DFT results

Q: What does r2SCANh give for Ge₂₃O₄₄(AsO₄) [C2, No. 5]?
A: The volume of the unit cell is 1964 Å³, the number of atoms in the cell is 144 and the volume per atom is 13.64 Å³.